{"compound": "MnV₂TeO₇", "space_group": "P-1", "system": "neutral Vac_Mn defect, in the manganese-rich limit", "method": "r²SCAN+U", "defect formation energy [eV]": 4.26}
{"compound": "Pt3S2Se2Te2", "space_group": "Cm", "system": "neutral Te vacancy (site 2 of 2), 36-atom cell, from the pure elements", "method": "r²SCAN+rVV10", "remark": "doubtful: it includes the strain energy of another functional's geometry", "defect formation energy [eV]": 2.01}
{"compound": "CuPN2", "space_group": "I-42d", "system": "neutral N vacancy, N-rich", "method": "r²SCAN", "defect formation energy [eV]": 2.40}
{"compound": "Mg₃Au₂Zn₂", "space_group": "Cmmm", "system": "neutral V_Au defect, 28-site supercell, all Δμ = 0 relative to the elemental phases", "method": "PET-OMat-S (machine-learned potential)", "defect formation energy [eV]": 1.46}
{"compound": "BaPdAgSb₂", "space_group": "P4/nmm", "system": "neutral Sb_Ag defect, 30-site supercell, all Δμ = 0 relative to the elemental phases", "method": "MACE-MPA-0 (machine-learned potential)", "defect formation energy [eV]": 0.76}
{"compound": "ordered PbZr₀.₇₅Ti₀.₂₅O₃", "space_group": "I4mm", "system": "neutral V_Ti defect, in the titanium-rich limit", "method": "r²SCAN", "remark": "Another defect let the crystal relax to a form that is 3 meV per atom lower, so the crystal is unstable at 0 K", "defect formation energy [eV]": 12.54}
{"compound": "Ag2GeTe3", "space_group": "Cm", "system": "neutral Ag-on-Ge antisite, 30-atom cell, from the pure elements", "method": "MS-PBEl", "remark": "doubtful: it includes the strain energy of another functional's geometry", "defect formation energy [eV]": 0.49}
{"compound": "LaPt5", "space_group": "P6/mmm", "system": "neutral Pt vacancy, site 2c at 1/3 2/3 0, Pt-rich", "method": "r²SCAN", "defect formation energy [eV]": 1.06}